Q: What does LDA give for Pb2BeSSe2 in Imm2?
A: The cell volume (12 atoms) is 262.5 Å³ and the volume per atom is 21.88 Å³.

Task: estimate the PET-OMat-S (machine-learned potential) result for HfZrN2 in P4/mmm.
Answer: cell volume (4 atoms) 47.55 Å³